DFT results

1. trigonal TiCaTeO₆ (P312): r2SCAN meta-GGA clamped-ion dielectric permittivity ε(∞) 3.91, lattice contribution to the static dielectric constant 9.76, refractive index n 1.98, double refraction 0.330, reflectivity below the band gap 0.108, clamped-ion polarisability 13.6 Å³ per formula unit
2. lanthanum hafnium oxynitride glass (Hf/(La+Hf) = 0.45, N/(N+O) = 0.44): r2SCAN+rVV10 (remark: a learned potential made the glass) ρ 7.487 g/cm³, Young's modulus E 93.9 GPa, mean cation coordination number 5.72, bond length (mean) 2.335 Å, ΔEf -2.76 eV per atom
3. rhombohedral SnSb₂Te₄ (R3̄m), (101̄4) surface, outermost layer a half layer of Sn, subsurface Te: r2SCAN+rVV10 direction-averaged surface stress (tensile positive) -0.1 N/m
4. CdRh2Sn (Fm-3m): r2SCAN meta-GGA frequency of the lowest Γ-point optical mode (negative values denote imaginary frequencies) 134.5 cm-1
5. Li2HgI4 (P-42m): PET-OMAD-S (machine-learned potential) atomic volume 35 A^3/atom
6. CrVO4-type aluminum phosphate: DD-r2SCANH computed direct band gap 9.726 eV
7. orthorhombic HfEr₄As₂Se₂S (Immm): r2SCAN+rVV10 spectral width of the transparent region above the lowest plasmon frequency 0.00 eV, hyperbolic bandwidth 0.00 eV, chroma in the L*a*b* color space 30, CIELAB lightness 60, redness (a*) 24, CIELAB b* 17
8. triclinic C₂₆H₂₈N₆O₄S₂ (P1̄): r2SCAN+rVV10 shifted to the HSE06 gap n∞ 1.81, clamped-ion dielectric permittivity ε(∞) 3.27, real part of the complex refractive index at 589 nm 1.87, Δn(λ → ∞) 0.327, 589 nm birefringence 0.377, Abbe number Vd 18
9. monoclinic In₃Mo₂Sc₄C₃ (C2/c): r2SCAN meta-GGA ρ × λ (worst axis) 110 ×10⁻¹⁶ Ω m²
10. rhombohedral PuCo₂CsCl₈ (R32): HSE06 hybrid DFT computed Eg^dir 3.36 eV
11. tetragonal CoLi₅N₂Br (P4/mmm): r2SCAN shifted to the HSE06 gap n∞ 2.03, clamped-ion dielectric permittivity ε(∞) 4.10, real part of the complex refractive index at 589 nm 2.12, Δn(λ → ∞) 0.225, 589 nm birefringence 0.261, optical absorption edge at 1 μm⁻¹ (direct transitions only) 2.76 eV
12. tetragonal PaLaSe₄ (P4/mmm): r2SCAN+rVV10 avg. Bader charge (La) 1.84 e, avg. Bader charge (Pa) 2.20 e, avg. Bader charge (Se) -1.01 e
13. trigonal K₆O₂Te (P3̄1m): r2SCAN meta-GGA heat of formation -1.2 eV per atom
14. hexagonal lanthanum oxide, interstitial O: DD-RSH-CAM no-phonon line energy for electron trapping by the defect in charge state +1 4.95 eV, reorganization energy for electron capture by the q = +1 defect 1.38 eV, luminescence band maximum for radiative capture of an electron by the defect with charge +1 3.57 eV, PL band width W(300 K) for electron capture by the +1 state 0.93 eV
15. orthorhombic CsAs₂S₃ (Pmmn): r2SCAN meta-GGA elastic shear modulus 2 GPa, elastic modulus 7 GPa
16. La21Fe8Sn7C12 (Fm-3m): r2SCAN meta-GGA free-carrier plasma frequency 0.93 eV, rms electron group velocity at EF 1.55 ×10⁵ m/s, ρλ 94.3 ×10⁻¹⁶ Ω m²
17. rocksalt ytterbium telluride, lattice parameters and atomic positions from r2SCAN+rVV10: RPA K0 45 GPa [experimental value: bulk modulus 46 GPa (298 K)]
18. triclinic C₁₃H₁₆ClN₃O₂S (P1̄): r2SCAN+rVV10 shifted to the HSE06 gap optical absorption edge at 1 μm⁻¹ (direct transitions only) 4.24 eV, computed E_onset − Eg 0.08 eV, optical absorption edge at 10 μm⁻¹ (direct transitions only) 4.27 eV, direct-transition absorption coefficient α(589 nm) 0.00 per μm, ideal solar conversion efficiency of a 0.5 micron thick PV cell without phonon-assisted absorption 0.0 %
19. Re(0001)/MoO₂(1̄01) interface: r2SCAN+rVV10 work of separation 2.31 J/m^2, adhesion work (no more than twice the surface energy of the metal) 2.31 J/m^2, equilibrium contact angle 106 degrees, metal–substrate distance 1.10 Å
20. hexagonal InNb₄B₂P (P6̄m2): r2SCAN meta-GGA heat of formation -0.7 eV per atom
21. hexagonal Zr₄SbAsP₂ (P6̄m2), (0001) surface, outermost layer a half layer of Sb, subsurface Zr: r2SCAN meta-GGA E_surf 1.6 J/m^2
22. hexagonal SnCuDy₃S₇ (P6₃), 119Sn Mössbauer spectrum: r2SCAN meta-GGA δ(Sn) relative to CaSnO₃ or SnO₂ 1.37 mm/s, quadrupolar splitting for Sn 0.27 mm/s, tin electric field gradient (Vzz) -3.28 ×10²¹ V/m², EFG asymmetry parameter η at the Sn site 0.00
23. tetragonal PtMnTi₂C (P4/mmm): r2SCAN meta-GGA ε2 at 0.5 eV excluding the intraband (Drude) term 53, ε2 at 0.75 eV excluding the intraband (Drude) term 42, ε2 at 1 eV excluding the intraband (Drude) term 31, ε2 at 1.25 eV excluding the intraband (Drude) term 20, ε2 at 1.5 eV excluding the intraband (Drude) term 21, ε2 at 2 eV excluding the intraband (Drude) term 16
24. antifluorite Li₂O(111) on top of zircon-type TaBO₄(100): r2SCAN+rVV10 work of separation 1.63 J/m^2, shortest interatomic distance across the interface 1.74 Å, dipole potential step across the interface -4.97 eV